Calculated properties

Fe3Sn (space group No. 139) | DFT (r2SCAN) | unscreened plasma frequency: 6.17 eV | RMS Fermi velocity: 6.05 ×10⁵ m/s | resistivity–mean free path product (ρλ): 10.5 ×10⁻¹⁶ Ω m² | minimum plasma energy ħω_p: 6.16 eV | ħω_p (max): 6.19 eV | best-axis ρλ: 10.0 ×10⁻¹⁶ Ω m²
La3BiAs2 (space group No. 71) | rev-vdW-DF2 (remark: without LO-TO splitting) | top zone-centre optical mode: 159 cm⁻¹
GdFe4Al8 (space group No. 139) | DFT (r2SCAN) | formation enthalpy: -0.4 eV/atom
TaSe3 (space group No. 11) | r2SCAN+rVV10 | interlayer slip barrier per unit area: 5.43 meV/Å^2 | energy barrier for interlayer sliding at the more resistant gap if two exist: 5.43 meV/Å^2
Hf2MnRh (space group P4/mmm) | DFT (r2SCAN) (remark: metallic, and in good metals electrons carry most of the heat) | ratio of bulk modulus to shear modulus: 2.14 | longitudinal acoustic velocity: 4.79 km/s | speed of sound (transverse waves): 2.57 km/s | Debye sound velocity v_D: 2.87 km/s | Debye temp.: 337 K | minimum lattice contribution to the thermal conductivity: 0.86 W m-1 K-1
CrTh2N3 (space group No. 71), (110) surface plane | DFT (r2SCAN) | E_vac − E_F: 2.7 eV
gamma-TiAl, +1.5% shear strain between [110] and [001] | PET-OMAD-S (machine-learned potential) | E_strain: 1.219 meV atom⁻¹ | shear stress: 1.639 GPa
MnVP2O7 (space group No. 5), at 300 K | r2SCAN+U | cubic force at classical thermal amplitudes (% of harmonic): 14 | wave-like tunneling share of κ_L in percent: 17